r2SCAN+rVV10 run on monoclinic Sn4SI6 (#12) finished: shortest Sn–S distance = 2.62 angstrom, shortest Sn–I distance = 3.05 angstrom
r2SCAN meta-GGA run on trigonal LiAgAl (#156) finished: shortest Ag–Al distance = 2.68 angstrom, shortest Li–Ag distance = 2.68 angstrom, nearest-neighbour Li–Li distance = 2.68 angstrom
r2SCAN+rVV10 run on triclinic C10H6Cl4CuF2N2 (#2) finished: shortest C–H distance = 1.08 angstrom, shortest C–N distance = 1.33 angstrom, shortest C–F distance = 1.34 angstrom, shortest C–Cl distance = 1.72 angstrom, shortest Cu–N distance = 2.03 angstrom, shortest Cu–Cl distance = 2.26 angstrom
r2SCAN meta-GGA run on monoclinic La2ScZrAs4 (#10) finished: shortest Zr–As distance = 2.79 angstrom, shortest Sc–As distance = 2.80 angstrom, shortest La–As distance = 3.02 angstrom
r2SCAN meta-GGA run on trigonal Cs2CaZnF6 (#164) finished: shortest Zn–F distance = 2.04 angstrom, shortest Ca–F distance = 2.25 angstrom, shortest Cs–F distance = 3.08 angstrom
r2SCAN meta-GGA run on orthorhombic KPdPaS3 (#63) finished: shortest Pd–S distance = 2.41 angstrom, shortest Pa–S distance = 2.70 angstrom, shortest K–S distance = 3.21 angstrom
r2SCAN+rVV10 run on monoclinic KCuSnTe3 (#11) finished: shortest Cu–Te distance = 2.56 angstrom, shortest Sn–Te distance = 2.90 angstrom, shortest K–Te distance = 3.53 angstrom
r2SCAN meta-GGA run on orthorhombic NbV4W3 (#47) finished: shortest V–W distance = 2.63 angstrom, shortest Nb–V distance = 2.67 angstrom
r2SCAN meta-GGA run on Sc5IrPd2 (I4/mcm) finished: nearest-neighbour Pd–Pd distance = 2.57 angstrom, shortest Sc–Pd distance = 2.60 angstrom, shortest Sc–Ir distance = 2.83 angstrom
r2SCAN meta-GGA run on monoclinic V8Cr2Mn (#12) finished: shortest V–Cr distance = 2.46 angstrom, shortest V–Mn distance = 2.47 angstrom
r2SCAN meta-GGA run on IrSn2 (Fm-3m) finished: shortest Ir–Sn distance = 2.76 angstrom
r2SCAN+rVV10 run on rhombohedral Ag3SbBr8 (#166) finished: shortest Ag–Br distance = 2.67 angstrom, shortest Sb–Br distance = 2.74 angstrom
r2SCAN meta-GGA run on tetragonal K4PdO4 (#87) finished: shortest Pd–O distance = 1.95 angstrom, shortest K–O distance = 2.57 angstrom
r2SCAN meta-GGA run on orthorhombic Mn2Pd7Cu2 (#44) finished: shortest Mn–Pd distance = 2.54 angstrom, shortest Pd–Cu distance = 2.54 angstrom
r2SCAN meta-GGA run on TiNbNi (Ima2) finished: nearest-neighbour Ni–Ni distance = 2.43 angstrom, shortest Ti–Ni distance = 2.58 angstrom, shortest Nb–Ni distance = 2.60 angstrom
r2SCAN+U run on Co2Ta2O7 (C2/m) finished: shortest Ta–O distance = 1.84 angstrom, shortest Co–O distance = 2.02 angstrom